Calculated properties

Compound  Space group  Functional  Result
KCu$_{2}$TaSe$_{4}$  Ama2  DFT-PBE  unit-cell volume (32 atoms) 871.7 Å³
Au2HfAl  Fm-3m  PBE0  unit-cell volume (16 atoms) 285.0 Å³
Mg$_{3}$V$_{2}$B$_{2}$O$_{4}$  R-3m  DFT-r2SCAN  unit-cell volume (hexagonal axes, Z = 3) 292.1 Å³
MgYAg2  P4/mmm  DFT-PBEsol  unit-cell volume (Z = 1) 81.93 Å³
AuIn$_{4}$  Ccce  MACE-MPA-0 (machine-learned potential)  unit-cell volume 513.4 Å³; number of atoms in the cell 20
Li$_{5}$Zr$_{2}$Co$_{3}$O$_{10}$  P1  PBE+U  unit-cell volume 200.2 Å³; number of atoms in the cell 20
GeSiO4  P321  DFT-r2SCAN  unit-cell volume 200.5 Å³; number of formula units Z 2
TiVO4  I-4m2  PET-OMat-S (machine-learned potential)  unit-cell volume 139.3 Å³; number of atoms in the cell 12
Cs$_{2}$MgGe$_{3}$Se$_{8}$  P2$_{1}$2$_{1}$2$_{1}$  r2SCAN+D3  unit-cell volume 1737 Å³; number of atoms in the cell 56
elpasolite Cs$_{2}$NaSmF$_{6}$  -  DFT-r2SCAN  unit-cell volume 759.2 Å³; number of atoms in the cell 40
PbZnBiCl  P-6m2  rev-vdW-DF2  unit-cell volume (8 atoms) 222.0 Å³; volume per atom 27.75 Å³
rock-salt RbI  Fm-3m  DFT-r2SCAN  unit-cell volume (8 atoms) 405.9 Å³
Ti$_{2}$GeO$_{6}$  C222  PBEsol+U  unit-cell volume 342.8 Å³; number of formula units Z 2
lithium nitrate  R3̄c, #167  PET-MAD (a learned potential that was trained on r2SCAN), at its own relaxed structure and not DFT's  unit-cell volume (hexagonal axes) 284.7 Å³; number of atoms in the cell 30; volume per atom 9.490 Å³
Li3Ir  Pnma  DFT-r2SCAN  unit-cell volume 225.1 Å³; number of formula units Z 4
Lu$_{2}$Y$_{5}$N$_{6}$F$_{2}$  R-3m  r2SCAN+rVV10  unit-cell volume (hexagonal axes, Z = 3) 628.2 Å³; volume per atom 13.96 Å³